Simulation summary

According to r2SCAN, tetragonal Hf4VIr3 [I4/mmm] has a mean Bader charge on hafnium atoms of 1.53 e, a mean Bader charge on vanadium atoms of 0.12 e and a mean Bader charge on iridium atoms of -2.08 e. At the r2SCAN level, orthorhombic Ni14IrPt [Amm2] shows a mean Bader charge on nickel atoms of 0.07 e, a mean Bader charge on iridium atoms of -0.43 e and a mean Bader charge on platinum atoms of -0.59 e. According to r2SCAN, cubic ScRhAgIn [F-43m] has a mean Bader charge on scandium atoms of 1.59 e, a mean Bader charge on rhodium atoms of -1.25 e, a mean Bader charge on silver atoms of -0.60 e and a mean Bader charge on indium atoms of 0.26 e. At the r2SCAN+rVV10 level, monoclinic Sn4As6P [Cc] shows a mean Bader charge on tin atoms of 0.66 e, a mean Bader charge on arsenic atoms of -0.41 e and a mean Bader charge on phosphorus atoms of -0.22 e. According to r2SCAN, monoclinic Hf3Ni7Si4 [C2/m] has a mean Bader charge on hafnium atoms of 1.71 e, a mean Bader charge on nickel atoms of -0.56 e and a mean Bader charge on silicon atoms of -0.29 e. At the r2SCAN+rVV10 level, monoclinic AgSe2Br [P2_1/c] shows a mean Bader charge on silver atoms of 0.43 e, a mean Bader charge on selenium atoms of 0.04 e and a mean Bader charge on bromine atoms of -0.51 e. According to r2SCAN, PdAg2Au [F-43m] has a mean Bader charge on palladium atoms of -0.07 e, a mean Bader charge on silver atoms of 0.17 e and a mean Bader charge on gold atoms of -0.27 e. According to r2SCAN+rVV10, monoclinic OsOCl4 [P2_1/c] has a mean Bader charge on osmium atoms of 1.93 e, a mean Bader charge on oxygen atoms of -0.56 e and a mean Bader charge on chlorine atoms of -0.34 e.